First-principles data

amorphous Al0.6Hf0.4O1.7 on 4H-SiC; r2SCAN (remark: a learned potential made the glass); mass density of the insulator: 5.740 g/cm^3; optical dielectric constant of the insulator: 3.253